DFT results

Compound & Symmetry & Method & Result \\
\hline
orthorhombic GdY$_2$Mg$_3$ZnTl$_2$ & Amm2 & r²SCAN & ΔE$_{hull}$ 0.0 meV per atom; E$_{coh}$ per atom 2.97 eV per atom; Fermi-level density of states 0.38 per eV per atom; unrenormalized Sommerfeld coefficient γ$_0$ 8.10 mJ/(mol K²); crystallographic density D$_x$ 6.62 g/cc; energy of formation including the spin-orbit interaction -0.444 eV per atom \\
FeRu6Ga5 & Cmmm & r²SCAN & ΔE$_{hull}$ 1 meV per atom; E$_{coh}$ per atom 5.02 eV per atom; Fermi-level density of states 0.79 per eV per atom; unrenormalized Sommerfeld coefficient γ$_0$ 22.4 mJ/(mol K²); crystallographic density D$_x$ 10.46 g/cc \\